Within SevenNet-l3i5 (machine-learned potential), monoclinic Sn2GeW3O15 in Cm, monoclinic is found to have a conventional cell volume of 533.7 Å³ and a number of atoms in the cell of 42.
Within r2SCAN, tetragonal Rh2TeO6 in P4_2/mnm, tetragonal is found to have a cell volume (Z = 2) of 196.0 Å³.
YAuSi in P-6m2 was studied in r2SCAN, where its cell volume V (Z = 1) equals 62.34 Å³.
Ba5Mg in C2/m was studied in PBEsol, where its volume of the conventional unit cell (12 atoms) equals 617.5 Å³.
monoclinic Lu2MoO6 in C2/c, monoclinic was studied in r2SCAN, where its volume of the unit cell equals 877.0 Å³ and its number of atoms in the cell equals 72.
trigonal Be3PbS3Se in P3m1, trigonal was studied in PBEsol, where its unit-cell volume equals 148.0 Å³ and its number of atoms in the cell equals 8.
Within HSE06, orthorhombic CaMg2S3 in Immm, orthorhombic is found to have a unit cell volume of 233.2 Å³ and a number of formula units Z of 2.
Within MACE-MPA-0 (machine-learned potential), fluorite-type PtIn2 is found to have a volume of the conventional unit cell (Z = 4) of 271.9 Å³ and a volume per atom of 22.66 Å³.